crystal, space group, theory, resistivity times mean free path along worst axis [×10⁻¹⁶ Ω m²]
PtAsP, P21/c, r2SCAN, 233